DFT results

| Formula | Symmetry | Case | experimental value | Method | Lowest optical phonon at the zone centre (negative if imaginary) [cm⁻¹] | Mean lattice thermal conductivity at 300 K [W/(m K)] | Lattice thermal conductivity across the c axis at 300 K [W/(m K)] | Lattice thermal conductivity along the c axis at 300 K [W/(m K)] | Mean lattice thermal conductivity at 300 K with a single isotope of each element [W/(m K)] |
|---|---|---|---|---|---|---|---|---|---|
| wurtzite ZnS | P6₃mc, #186 | uniaxial strain ∥ [0001]: -3% | unstrained ZnS (phase not stated): thermal conductivity = 0.26 W/(cm K), or 26 W/(m K) (300 K); unstrained ZnS (wurtzite, P63mc): thermal conductivity = 27 W/(m K) (in the basal plane); unstrained ZnS (zincblende, F-43m): thermal conductivity = 26.5 W/(m K) (273 K) | DFT (PBEsol) | 63.93 | 39.95 | 40.80 | 38.23 | 45.81 |